Task: estimate the r2SCAN + spin-orbit coupling result for holes in the valence band of cubic lanthanum trihydride (remark: The undoped crystal's own electrons and holes change the coefficient by 10 μV/K or more up to 10¹⁸ per cm³ at 300 K, up to 10¹⁹ at 600 K and up to 10²⁰ at 900 K, and the second set's often at heavier doping and lower temperature too. Those values hang on the gap, and on giving electrons and holes the same relaxation time. r2SCAN usually makes a gap too narrow. HSE06 gives these bands a gap of 0.21 eV).
Answer: thermoelectric power at 600 K and a carrier density of 1e+18 cm⁻³ 25 μV/K, thermoelectric power at 600 K and a carrier density of 1e+19 cm⁻³ 73 μV/K and thermoelectric power at 600 K and a carrier density of 1e+20 cm⁻³ 67 μV/K

Q: What does HSE06 + spin-orbit coupling give for holes in the valence band of Sr3CrN3 (strontium chromium nitride) in P63/m?
A: The thermoelectric power at 600 K and a carrier density of 1e+18 cm⁻³ is -10 μV/K, the thermoelectric power at 600 K and a carrier density of 1e+19 cm⁻³ is -10 μV/K, the thermoelectric power at 600 K and a carrier density of 1e+20 cm⁻³ is -9 μV/K and the thermoelectric power at 600 K and a carrier density of 1e+21 cm⁻³ is -5 μV/K.

Task: estimate the r2SCAN + spin-orbit coupling result for mobile electrons in Al2Te5 (aluminum telluride) in C2/m (remark: The undoped crystal's own electrons and holes change the coefficient by 10 μV/K or more up to 10¹⁸ per cm³ at 900 K, and the second set's often at heavier doping and lower temperature too. Those values hang on the gap, and on giving electrons and holes the same relaxation time. r2SCAN usually makes a gap too narrow. HSE06 gives these bands a gap of 1.38 eV).
Answer: thermoelectric power at 600 K and a carrier density of 1e+18 cm⁻³ -546 μV/K, thermoelectric power at 600 K and a carrier density of 1e+19 cm⁻³ -350 μV/K, thermoelectric power at 600 K and a carrier density of 1e+20 cm⁻³ -175 μV/K and thermoelectric power at 600 K and a carrier density of 1e+21 cm⁻³ -81 μV/K

Q: What does r2SCAN + spin-orbit coupling give for mobile electrons in Cs3HSe2O8 phase III?
A: The thermoelectric power at 600 K and a carrier density of 1e+18 cm⁻³ is -510 μV/K, the thermoelectric power at 600 K and a carrier density of 1e+19 cm⁻³ is -314 μV/K and the thermoelectric power at 600 K and a carrier density of 1e+20 cm⁻³ is -137 μV/K.

Q: What does r2SCAN + spin-orbit coupling give for holes in Sr2MgBi2 in Cmc21 (remark: The undoped crystal's own electrons and holes change the coefficient by 10 μV/K or more up to 10¹⁸ per cm³ at 600 K and up to 10¹⁹ at 900 K, and the second set's often at heavier doping and lower temperature too. Those values hang on the gap, and on giving electrons and holes the same relaxation time. r2SCAN usually makes a gap too narrow. HSE06 gives these bands a gap of 0.47 eV)?
A: The thermoelectric power at 600 K and a carrier density of 1e+18 cm⁻³ is 475 μV/K, the thermoelectric power at 600 K and a carrier density of 1e+19 cm⁻³ is 318 μV/K, the thermoelectric power at 600 K and a carrier density of 1e+20 cm⁻³ is 145 μV/K and the thermoelectric power at 600 K and a carrier density of 1e+21 cm⁻³ is 39 μV/K.

Task: estimate the r2SCAN + spin-orbit coupling result for electrons in HoAl3 in Pm-3m (remark: The undoped crystal's own electrons and holes change the coefficient by 10 μV/K or more up to 10²¹ per cm³ at 300 K, up to 10²¹ at 600 K and up to 10²¹ at 900 K, and the second set's often at heavier doping and lower temperature too. Those values hang on the overlap, and on giving electrons and holes the same relaxation time. r2SCAN can close a real gap. In the DFT code and without spin-orbit coupling, HSE06 gives these bands no gap).
Answer: thermoelectric power at 600 K and a carrier density of 1e+18 cm⁻³ 0 μV/K, thermoelectric power at 600 K and a carrier density of 1e+19 cm⁻³ 0 μV/K, thermoelectric power at 600 K and a carrier density of 1e+20 cm⁻³ 0 μV/K and thermoelectric power at 600 K and a carrier density of 1e+21 cm⁻³ 0 μV/K

Task: estimate the HSE06 + spin-orbit coupling result for holes in the valence band of magnesium hexafluoroantimonate in P-1 (remark: The holes are so heavy that they may hop rather than move in bands, which the calculation assumes).
Answer: thermoelectric power at 600 K and a carrier density of 1e+18 cm⁻³ 864 μV/K, thermoelectric power at 600 K and a carrier density of 1e+19 cm⁻³ 666 μV/K, thermoelectric power at 600 K and a carrier density of 1e+20 cm⁻³ 468 μV/K and thermoelectric power at 600 K and a carrier density of 1e+21 cm⁻³ 273 μV/K

Q: What does r2SCAN + spin-orbit coupling give for holes in the valence band of ZrSe5 (zirconium selenide) in Cmcm (remark: The undoped crystal's own electrons and holes change the coefficient by 10 μV/K or more up to 10¹⁸ per cm³ at 300 K, up to 10¹⁹ at 600 K and up to 10²⁰ at 900 K, and the second set's often at heavier doping and lower temperature too. Those values, of which some even have their sign reversed, hang on the gap, and on giving electrons and holes the same relaxation time. r2SCAN usually makes a gap too narrow. HSE06 gives these bands a gap of 0.19 eV)?
A: The thermoelectric power at 600 K and a carrier density of 1e+18 cm⁻³ is -16 μV/K, the thermoelectric power at 600 K and a carrier density of 1e+19 cm⁻³ is 90 μV/K, the thermoelectric power at 600 K and a carrier density of 1e+20 cm⁻³ is 96 μV/K and the thermoelectric power at 600 K and a carrier density of 1e+21 cm⁻³ is 49 μV/K.

Task: estimate the HSE06 + spin-orbit coupling result for electrons in BaCaZr2O6 in Imm2.
Answer: thermoelectric power at 600 K and a carrier density of 1e+18 cm⁻³ -649 μV/K, thermoelectric power at 600 K and a carrier density of 1e+19 cm⁻³ -453 μV/K, thermoelectric power at 600 K and a carrier density of 1e+20 cm⁻³ -269 μV/K and thermoelectric power at 600 K and a carrier density of 1e+21 cm⁻³ -130 μV/K

Task: estimate the r2SCAN + spin-orbit coupling result for holes in the valence band of Bi6TeO12 in R-3.
Answer: thermoelectric power at 600 K and a carrier density of 1e+18 cm⁻³ 746 μV/K, thermoelectric power at 600 K and a carrier density of 1e+19 cm⁻³ 548 μV/K, thermoelectric power at 600 K and a carrier density of 1e+20 cm⁻³ 350 μV/K and thermoelectric power at 600 K and a carrier density of 1e+21 cm⁻³ 160 μV/K

Q: What does r2SCAN + spin-orbit coupling give for electrons in Cs2NaHoCl6 in Fm-3m?
A: The thermoelectric power at 600 K and a carrier density of 1e+18 cm⁻³ is -720 μV/K, the thermoelectric power at 600 K and a carrier density of 1e+19 cm⁻³ is -522 μV/K, the thermoelectric power at 600 K and a carrier density of 1e+20 cm⁻³ is -327 μV/K and the thermoelectric power at 600 K and a carrier density of 1e+21 cm⁻³ is -149 μV/K.

Q: What does r2SCAN + spin-orbit coupling give for mobile electrons in β-lithium gallate?
A: The thermoelectric power at 600 K and a carrier density of 1e+18 cm⁻³ is -471 μV/K, the thermoelectric power at 600 K and a carrier density of 1e+19 cm⁻³ is -276 μV/K and the thermoelectric power at 600 K and a carrier density of 1e+20 cm⁻³ is -109 μV/K.

Task: estimate the HSE06 + spin-orbit coupling result for holes in the valence band of Mg2ScO2(BO3) in Pbam.
Answer: thermoelectric power at 600 K and a carrier density of 1e+18 cm⁻³ 763 μV/K, thermoelectric power at 600 K and a carrier density of 1e+19 cm⁻³ 564 μV/K, thermoelectric power at 600 K and a carrier density of 1e+20 cm⁻³ 367 μV/K and thermoelectric power at 600 K and a carrier density of 1e+21 cm⁻³ 179 μV/K

Task: estimate the r2SCAN + spin-orbit coupling result for electrons in Ag2GaAlO4 in I-4 (remark: The undoped crystal's own electrons and holes change the coefficient by 10 μV/K or more up to 10¹⁸ per cm³ at 900 K, and the second set's often at heavier doping and lower temperature too. Those values hang on the gap, and on giving electrons and holes the same relaxation time. r2SCAN usually makes a gap too narrow. HSE06 gives these bands a gap of 1.95 eV).
Answer: thermoelectric power at 600 K and a carrier density of 1e+18 cm⁻³ -431 μV/K, thermoelectric power at 600 K and a carrier density of 1e+19 cm⁻³ -240 μV/K and thermoelectric power at 600 K and a carrier density of 1e+20 cm⁻³ -86 μV/K

Task: estimate the r2SCAN + spin-orbit coupling result for mobile electrons in NaSb (sodium antimonide) in P21/c (remark: The undoped crystal's own electrons and holes change the coefficient by 10 μV/K or more up to 10¹⁸ per cm³ at 600 K and up to 10¹⁹ at 900 K, and the second set's often at heavier doping and lower temperature too. Those values hang on the gap, and on giving electrons and holes the same relaxation time. r2SCAN usually makes a gap too narrow. HSE06 gives these bands a gap of 0.89 eV).
Answer: thermoelectric power at 600 K and a carrier density of 1e+18 cm⁻³ -536 μV/K, thermoelectric power at 600 K and a carrier density of 1e+19 cm⁻³ -351 μV/K, thermoelectric power at 600 K and a carrier density of 1e+20 cm⁻³ -180 μV/K and thermoelectric power at 600 K and a carrier density of 1e+21 cm⁻³ -75 μV/K

Task: estimate the r2SCAN + spin-orbit coupling result for electrons in cubic Na3PSe4 in I-43m.
Answer: thermoelectric power at 600 K and a carrier density of 1e+18 cm⁻³ -505 μV/K, thermoelectric power at 600 K and a carrier density of 1e+19 cm⁻³ -309 μV/K and thermoelectric power at 600 K and a carrier density of 1e+20 cm⁻³ -132 μV/K